InSnO3 (space group P-31m) by GGA-PBEsol => conventional cell volume 171.5 Å³, number of formula units Z 2
Zn2LaSi2 (space group P4/nmm, #129) by r²SCAN => conventional cell volume (10 atoms) 187.7 Å³
YSiGeTaO8 (space group I-4m2, #119) by MACE-MPA-0 (machine-learned potential) => conventional cell volume 285.9 Å³, number of formula units Z 2
Zn2Pt2Zr (space group I4/mmm, #139) by r²SCAN => conventional cell volume (10 atoms) 167.7 Å³, volume per atom 16.77 Å³
InAlP2 (space group P-4m2) by PBEsol+D3(BJ) => conventional cell volume (4 atoms) 90.13 Å³
mohite (SnCu2S3) by GGA-PBEsol => conventional cell volume 468.0 Å³, number of formula units Z 4
CoSr2TeSe5 (space group Pnma, #62) by r²SCAN => conventional cell volume (Z = 4) 976.0 Å³
SnZn2SrGe (space group I4mm, #107) by HSE => conventional cell volume (10 atoms) 228.6 Å³